[PBEsol+SOC] WSiC2 (R3m, #160): N(E) within ~0.2 eV of E_F = 0.362 states/eV per atom, Fermi-surface average of v_F = 3.395 10⁵ m/s